DFT results

formula & space group & functional & result \\
\hline
NiAuSb4 & P4/mmm & PBEsol & volume of the conventional unit cell 140.9 Å³; number of atoms in the cell 6 \\
In2Al4P5Bi & P3m1 & PET-OMAD-S (machine-learned potential) & volume of the conventional unit cell 284.3 Å³; number of atoms in the cell 12 \\
vacancy-ordered double perovskite Cs2TeBr6 & Fm-3m & PBEsol+D3(BJ) & volume of the conventional unit cell 1142 Å³; number of formula units Z 4 \\
TiAgCoAl & Pmmm & PBEsol & volume of the conventional unit cell (4 atoms) 56.54 Å³; volume per atom 14.14 Å³ \\
SnGeSb4Te8 & Cm & PET-OMAD-S+D3(BJ) (machine-learned potential) & volume of the conventional unit cell 809.4 Å³; number of formula units Z 2; volume per atom 28.91 Å³ \\
Ba3Hf2TiP6 & C2/m & HSE06 & volume of the conventional unit cell 572.6 Å³; number of atoms in the cell 24 \\
NdMo6Te8 & R-3 & r2SCAN+rVV10 & volume of the conventional unit cell (hexagonal axes, Z = 3) 1117 Å³ \\
hcp Al & P63/mmc & rev-vdW-DF2 & volume of the conventional unit cell (2 atoms) 33.50 Å³ \\